DFT results

rev-vdW-DF2 gives hexagonal ordered AlTe₀.₅Se₀.₅ [#186] a conventional cell volume of 225.9 Å³ and a number of atoms in the cell of 8.
PBE gives cubic TaZn₂ [#227] a conventional cell volume of 358.2 Å³, a number of atoms in the cell of 24 and a volume per atom of 14.93 Å³.